Task: estimate the hybrid DFT (HSE06) result for InAlP2 [I-42d].
Answer: volume of the conventional unit cell (16 atoms) 365.9 Å³

Q: What does DFT (r2SCAN) give for trigonal SrMgAg2In2 [P-3m1, trigonal]?
A: The unit cell volume is 149.6 Å³, the number of formula units Z is 1 and the volume per atom is 24.94 Å³.

Task: estimate the DFT (r2SCAN) result for orthorhombic Y2ScN3 [Immm, orthorhombic].
Answer: unit-cell volume (12 atoms) 163.2 Å³ and volume per atom 13.60 Å³

Task: estimate the DFT (r2SCAN) result for LiHfSe2 [P-3m1].
Answer: unit cell volume (Z = 1) 79.20 Å³

Task: estimate the MACE-MPA-0 (machine-learned potential) result for tetragonal FeCoPt [I4mm, tetragonal].
Answer: unit cell volume (Z = 2) 78.78 Å³

Task: estimate the PET-OMAD-S (machine-learned potential) result for orthorhombic Li3Lu2ScPt3Ge3 [Imm2, orthorhombic].
Answer: unit cell volume 382.4 Å³ and number of formula units Z 2

Task: estimate the DFT (r2SCAN) result for orthorhombic Sr6Pt11Sn12 [Ibam, orthorhombic].
Answer: unit cell volume (Z = 4) 2727 Å³

Q: What does PET-OMAD-S (machine-learned potential) give for tetragonal Ga5AsSb4 [P4/mmm, tetragonal]?
A: The cell volume V is 217.9 Å³ and the number of formula units Z is 1.

Task: estimate the DFT-PBEsol result for monoclinic Li2AuCoO4 [Pm, monoclinic].
Answer: cell volume (8 atoms) 92.03 Å³ and volume per atom 11.50 Å³

Q: What does DFT (r2SCAN) give for zinc blende ZnS?
A: The unit cell volume is 156.6 Å³, the number of atoms in the cell is 8 and the volume per atom is 19.58 Å³.

Task: estimate the DFT (r2SCAN) result for hexagonal LaGaAl [P-6m2, hexagonal].
Answer: cell volume V (Z = 1) 74.10 Å³ and volume per atom 24.70 Å³

Q: What does DFT (LDA) give for Be3Mg2CdSe6 [C2]?
A: The cell volume V is 499.4 Å³, the number of atoms in the cell is 24 and the volume per atom is 20.81 Å³.